Q: What does r2SCAN give for a dilute P dopant in orthorhombic copper germanium selenide (remark: it replaces Se)?
A: The dissolution energy at saturation is -0.06 eV and the volume change ΔV is -9.2 Å³ per solute atom.